At the HSE03 level, HfZr3V4Sn4 (Amm2, no. 38) (remark: doubtful: the cell and its end members may not have kept one structure) shows a ΔH_mix relative to HfVSn (I4/mmm) and ZrVSn (I4/mmm) of -1.606 meV/atom.